First-principles data

We ran LDA on Al2PAs [I-42d] and found that its second-order elastic constant C13 is 62.83 GPa, its second-order elastic constant C33 is 122.5 GPa, its second-order elastic constant C44 is 57.70 GPa, its ν_VRH is 0.273, its empirical-model Hv is 6.688 GPa and its longitudinal wave velocity of the polycrystalline aggregate is 6.723 km s⁻¹.
When AgIr2Rh [P3m1] is calculated with r²SCAN, the second-order elastic constant C13 is 135.0 GPa, the second-order elastic constant C33 is 384.0 GPa, the second-order elastic constant C44 is 55.67 GPa, the unscreened plasma energy averaged over polarisation directions is 7.176 eV, the ab-plane unscreened plasma frequency is 7.805 eV and the c-axis Drude plasma frequency is 5.712 eV.
We ran GGA-PBEsol on ZnSiN2 [R-3m] and found that its second-order elastic constant C13 is 103.4 GPa, its second-order elastic constant C33 is 502.9 GPa, its second-order elastic constant C44 is 65.16 GPa, its ν_VRH is 0.285, its longitudinal wave velocity of the polycrystalline aggregate is 8.448 km s⁻¹ and its transverse elastic wave velocity in the polycrystal is 4.632 km s⁻¹.
When CuRu2 [P-3m1] is calculated with GGA-PBEsol, the second-order elastic constant C13 is 131.2 GPa, the second-order elastic constant C33 is 438.7 GPa, the second-order elastic constant C44 is 92.31 GPa, the ν_VRH is 0.297, the longitudinal wave velocity of the polycrystalline aggregate is 6.053 km s⁻¹ and the transverse elastic wave velocity in the polycrystal is 3.253 km s⁻¹.
We ran GGA-PBEsol on AlAsGa2P2 [I-4m2] and found that its second-order elastic constant C13 is 58.30 GPa, its second-order elastic constant C33 is 122.4 GPa, its second-order elastic constant C44 is 60.14 GPa, its ν_VRH is 0.254, its empirical-model Hv is 7.128 GPa and its longitudinal wave velocity of the polycrystalline aggregate is 5.992 km s⁻¹.
When HfSnC2 [P-4m2] is calculated with GGA-PBEsol, the second-order elastic constant C13 is 114.0 GPa, the second-order elastic constant C33 is 203.8 GPa, the second-order elastic constant C44 is 51.28 GPa, the ν_VRH is 0.348, the longitudinal wave velocity of the polycrystalline aggregate is 4.992 km s⁻¹ and the transverse elastic wave velocity in the polycrystal is 2.407 km s⁻¹.
We ran r²SCAN on AgCu2Rh [P3m1] and found that its second-order elastic constant C13 is 105.4 GPa, its second-order elastic constant C33 is 256.8 GPa, its second-order elastic constant C44 is 39.93 GPa, its unscreened plasma energy averaged over polarisation directions is 6.554 eV, its ab-plane unscreened plasma frequency is 7.121 eV and its c-axis Drude plasma frequency is 5.237 eV.